Calculated properties

Calculations on A-site-ordered perovskite Mn4Cu3CaO12 with GW (G0W0 from HSE06) yield a magnitude of the valence-band-edge exchange splitting of 0.60 eV, an energy separation between the spin-up and spin-down conduction band minima of 0.87 eV, a quasi-particle pole strength at the valence band top of 0.74 and a quasiparticle renormalization factor Z at the CBM of 0.73. Calculations on AgMoF6 (P-1) with GW (G0W0 from r2SCAN) yield a magnitude of the valence-band-edge exchange splitting of 1.29 eV, an energy separation between the spin-up and spin-down conduction band minima of 0.42 eV, a quasi-particle pole strength at the valence band top of 0.70 and a quasiparticle renormalization factor Z at the CBM of 0.69.